DFT results

- rhombohedral Co8ZnCdSi6 in R3: PBEsol+DMFT Sommerfeld parameter γ 56.19 mJ/(mol K²)
- tetragonal cerium(IV) germanate (CeGeO4) in I41/amd: r2SCAN, harmonic edge wavenumber ratio ν_high/ν_low for the first gap in the r2SCAN lattice vibration spectrum (1 in the absence of a gap) 1.35, ZPVE (r²SCAN) 65.2 meV per atom, lattice vibrational entropy (r2SCAN, T = 298 K) 125.4 J/(mol K)
- orthorhombic UNi2SiC in Cmcm: r2SCAN E_above_hull 3 meV per atom, cohesive energy 5.89 eV/atom, density of states at the Fermi level 0.73 per eV per atom, unrenormalized Sommerfeld coefficient γ_0 8.55 mJ/(mol K²), mass density 10.03 g/cm³, SOC-corrected formation energy -0.497 eV/atom
- monoclinic Ca2SnIrO6 in P21/c: r2SCAN C_v(50 K) 25 J/(mol K), C_v(100 K) 80 J/(mol K), C_v(200 K) 158 J/(mol K), C_v(298 K) 197 J/(mol K), C_v(600 K) 234 J/(mol K), C_v(1000 K) 243 J/(mol K)